First-principles data

| Formula | Space group | Theory | Remark | Result |
|---|---|---|---|---|
| Mn2IrCo2PdGa2 | P-4m2 | r²SCAN | - | unit cell volume 104.7 Å³; number of formula units Z 1; volume per atom 13.09 Å³ |
| CsInTe2 | C2/c | rVV10 | it relaxed far from the starting structure | unit cell volume 2801 Å³; number of formula units Z 16 |
| PtNiGeSi | P4mm | MACE-MPA-0 (machine-learned potential) | - | conventional cell volume (4 atoms) 56.22 Å³ |
| Na2Cu2CrSe4 | C2/m | r²SCAN | - | conventional cell volume 358.0 Å³; number of atoms in the cell 18 |
| CaIn2Ir4Sn4 | I-42m | SevenNet-l3i5 (machine-learned potential) | - | cell volume V (22 atoms) 489.9 Å³; volume per atom 22.27 Å³ |
| PtCo2Ru2Al5 | C2/m | GGA-PBEsol | - | volume of the unit cell 280.8 Å³; number of formula units Z 2 |
| diamond (C) | - | PET-OMAD-S (machine-learned potential) | - | volume of the unit cell (8 atoms) 44.91 Å³ |
| Sc2ZrZn | P4mm | r²SCAN | - | cell volume 86.32 Å³; number of formula units Z 1 |
| Sn4Zn2SeTe5 | P3m1 | GGA-PBEsol | - | cell volume 328.3 Å³; number of formula units Z 1; volume per atom 27.36 Å³ |
| tetragonal WSi2 | I4/mmm | MS2 | - | cell volume (6 atoms) 79.94 Å³ |
| Mg3CdS4 | Cmmm | r2SCAN+rVV10 | - | volume of the conventional unit cell 291.2 Å³; number of formula units Z 2 |
| In2AsSb | P3m1 | r²SCAN | - | unit cell volume 127.3 Å³; number of formula units Z 1 |
| CdHg4S3Te2 | Cm | B3LYP | - | unit cell volume 623.2 Å³; number of atoms in the cell 20; volume per atom 31.16 Å³ |
| orthorhombic Al2W3O12 | - | CHGNet 0.3.0 (machine-learned potential) | - | unit cell volume 1117 Å³; number of atoms in the cell 68 |
| Ru2Rh3Pt2 | C2/m | r²SCAN | - | conventional cell volume 197.1 Å³; number of formula units Z 2 |
| Rb2CdFCl3 | Immm | PET-MAD-S 1.6 (machine-learned potential) | - | cell volume V (Z = 2) 385.7 Å³ |
| In3As2Sb | P3m1 | r2SCAN+D3(BJ) | - | cell volume V (Z = 1) 180.8 Å³ |
| CdZn2S2Se | Imm2 | r2SCAN+D4 | - | unit-cell volume (12 atoms) 264.8 Å³; volume per atom 22.07 Å³ |
| K5AuI4 | C2/m | r²SCAN | - | unit-cell volume 863.5 Å³; number of formula units Z 2 |
| orthorhombic Ca2Si | - | r²SCAN | - | volume of the unit cell 330.5 Å³; number of formula units Z 4 |
| Zn2STe | P-4m2 | Stillinger-Weber (force field) | - | volume of the conventional unit cell (4 atoms) 96.92 Å³ |
| YTiNb2Ge2 | P4mm | optB86b-vdW | - | volume of the unit cell (Z = 1) 113.6 Å³; volume per atom 18.93 Å³ |
| LiIrSe2 | P-3m1 | r²SCAN | - | conventional cell volume (4 atoms) 72.43 Å³; volume per atom 18.11 Å³ |
| Ta2Pt2SiGe | Pm | r2SCAN+SOC | - | cell volume V 94.57 Å³; number of formula units Z 1 |